Q: What does r2SCAN give for the ScRu2 (10-11) surface (P63/mmc) (outermost layer ScRu, subsurface Sc)?
A: The work function is 3.4 eV.

Q: What does r2SCAN give for the Ta3PdCu (103) surface (I4mm) (outermost layer half a plane of Ta, subsurface Ta, Ta and Pd)?
A: The work function is 4.0 eV.

Q: What does LDA give for the (110) surface of NiAu2Zn3 (P4/mmm) (8.5 Å film)?
A: The work function is 4.7 eV.

Task: estimate the r2SCAN result for the Ta2Nb4PtAl (012) surface (Pmmm).
Answer: work function 4.1 eV

Q: What does PBEsol give for a (100)-oriented slab of Ti6RuFe (approximately 11 Å in thickness, {110}-oriented in the parent tetragonal frame, nickel in place of the outermost iron)?
A: The work function is 4.2 eV.

Task: estimate the r2SCAN result for the (001) surface of Ba2LaB18 (P4/mmm) (ending in B over 4 B, B and La).
Answer: work function 3.3 eV

Q: What does HSE06 give for the HfNi2Te3 (110) surface (C2/m) (11.2-Å-thick slab)?
A: The work function is 5.0 eV.

Task: estimate the r2SCAN result for the SrCuMnTe3 (010) surface (P21/m) (6.2-Å-thick slab).
Answer: work function 4.1 eV

Q: What does r2SCAN give for the (100) surface of LaRu2B2 (Fddd)?
A: The work function is 3.3 eV.

Q: What does r2SCAN give for the (100) surface of HfTiN2 (P4/mmm) (ending in half a plane of HfN over TiN)?
A: The work function is 2.2 eV.

Q: What does r2SCAN give for the (10-14) surface of ZrNbN2 (R-3m)?
A: The work function is 2.4 eV.

Task: estimate the HSE06 result for the Ir5Rh (110) surface (Amm2) (4.6-Å-thick slab).
Answer: work function 5.3 eV